First-principles data

When Mn₂CuGa₄ (#139) is calculated with r2SCAN, the electrons per atom (filled shells, Ga 4p) is 2.3 and the band centre from the Fermi level (filled shells, Ga 4p) is -3.85 eV. When substitutional Si on the Ga site in ordered Ga₀.₂₅Al₀.₇₅N (#6) is calculated with HSE06, the transition level above valence band (+1/0) is 4.88 eV and the transition level below conduction band (+1/0) is 0.05 eV. We ran SCAN on ScZnGaAl (#47) and found that its calculated band gap is 0.00 eV. When FeRh₁₂Pt₃ (#123) is calculated with r²SCAN+SOC, the magnetic anisotropy constant is 0.47 MJ/m³, the magnetic anisotropy energy is 0.65 meV per magnetic atom and the spin magnetisation is 0.16 T. We ran HSE06 on ordered Al₂Sn₀.₅Si₀.₅S (#82) and found that its calculated band gap is 1.34 eV. We ran r2SCAN on europium oxysulfate (#15) and found that its elastic constant (C11) is 167 GPa, its elastic constant (C12) is 98.2 GPa, its elastic constant (C13) is 83.5 GPa, its elastic constant (C22) is 191 GPa, its elastic constant (C23) is 79.2 GPa and its elastic constant (C33) is 188 GPa. We ran r²SCAN+rVV10 on Rb₃AlSb₂ (#72) and found that its energy above hull is 3 meV/atom, its cohesive energy is 2.52 eV/atom, its density is 3.62 g/cm³ and its formation energy with spin-orbit coupling is -0.551 eV/atom. When a neutral As vacancy in cubic BAs (F-43m) (As-rich) is calculated with r2SCAN, the unrelaxed formation energy is 6.13 eV and the change of net moment is 1 μB. When YVPt₆ (#123) is calculated with r²SCAN+SOC, the magnetic anisotropy constant is 2.83 MJ/m³ and the magnetic anisotropy energy is 2.3 meV per magnetic atom. When Hf₃FeNi₂ (#65) is calculated with r2SCAN, the mean spins with what they induce (Fe) is 1.4 μB. When Sr₃Ga₂(SeO₃)₆ (#167) is calculated with r2SCAN, the shear modulus is 28.9 GPa, the Young's modulus is 74.1 GPa, the Poisson ratio is 0.28, the density is 4.46 g/cm³, the hydrostatic bulk modulus is 54.0 GPa and the universal anisotropy index is 0.82. When ordered TiPtCuIn₀.₅Al₀.₅ (#115) is calculated with r2SCAN, the mean Bader basin volume (Ti) is 9.9 Å³, the mean Bader basin volume (Pt) is 24.6 Å³, the mean Bader basin volume (Cu) is 14.3 Å³, the mean Bader basin volume (In) is 16.6 Å³ and the mean Bader basin volume (Al) is 6.4 Å³. We ran r²SCAN+U on CuPd₄O₅ (#84) and found that its formation energy is -0.70 eV/atom. When MgTlF₃ fluoroperovskite (under 4 GPa) is calculated with PET-OMat-S (machine-learned potential), the volume is 13.5 Å³/atom. When Rb₄Ba₆Ni₅Ir₅O₃₀ (#164) is calculated with r2SCAN, the bulk modulus is 107 GPa. When Tl2NpSnS4 (P2/m) is calculated with r²SCAN+rVV10, the nearest neighbours (Np–S) is 2.66 Å, the nearest neighbours (Sn–S) is 2.85 Å and the nearest neighbours (Tl–S) is 3.15 Å. We ran r2SCAN on the (100) surface of Y4ON3 (Pm-3m) (ending in Y2ON over Y2N2) and found that its work function is 1.69 eV. When cesium magnesium chloride (#194) (temperature: 300 K) is calculated with r²SCAN+rVV10, the lattice thermal conductivity (a) is 0.66 W/(m K), the lattice thermal conductivity (b) is 0.66 W/(m K) and the lattice thermal conductivity (c) is 4.0 W/(m K). When SrRh2Bi2 (P21/m) is calculated with r2SCAN, the states at the Fermi level is 0.58 per eV per atom. When Cd2MgS2Te (Imm2) is calculated with PBEsol, the lowest optical phonon at the zone centre (negative if imaginary) is 42.22 cm⁻¹. We ran r2SCAN on ZrIrB4 (Pbam) and found that its electrons per atom (filled shells, Zr 4d) is 2.8, its band centre from the Fermi level (filled shells, Zr 4d) is -4.42 eV, its electrons per atom (filled shells, Ir 5d) is 7.6, its band centre from the Fermi level (filled shells, Ir 5d) is -4.82 eV, its electrons per atom (filled shells, B 2p) is 2.6 and its band centre from the Fermi level (filled shells, B 2p) is -6.09 eV. When VCu₂Ge (#139) is calculated with PBEsol+DMFT, the calculated band gap is 0.00 eV. When ScMgNiZn (#216) is calculated with r2SCAN, the mean Bader basin volume (Sc) is 11.4 Å³, the mean Bader basin volume (Mg) is 5.8 Å³, the mean Bader basin volume (Ni) is 23.8 Å³ and the mean Bader basin volume (Zn) is 23.1 Å³. When cubic boron nitride (temperature: 300, grain: 20) is calculated with HSE06, the lattice thermal conductivity in its best direction at 300 K by the Boltzmann equation in HSE06 is 971.21 W/(m K), the mean lattice thermal conductivity with one isotope of each element at 300 K by the Boltzmann equation in HSE06 is 2141.61 W/(m K), the share of the heat-carrying phonons' scattering that is by four-phonon collisions at 300 K by the Boltzmann equation in HSE06 is 0.5 %, the free path beyond which half of the heat is carried at 300 K by the Boltzmann equation in HSE06 is 383.3 nm, the lattice thermal conductivity along a at 300 K by the Boltzmann equation in HSE06 is 971.21 W/(m K) and the lattice thermal conductivity along b at 300 K by the Boltzmann equation in HSE06 is 971.21 W/(m K). When it is measured, the thermal conductivity is 6 W/(cm K) (cubic, polycrystal).